DFT results

r2SCAN + spin-orbit coupling gives p-type carriers in cesium hexachlorogermanate (Cs<sub>2</sub>GeCl<sub>6</sub>) in Fm-3m, No. 225 a maximum S²σ/τ at 300 K of 24 ×10¹⁰ W/(m K² s), a maximum S²σ/τ at 600 K of 32 ×10¹⁰ W/(m K² s) and a maximum S²σ/τ at 900 K of 33 ×10¹⁰ W/(m K² s).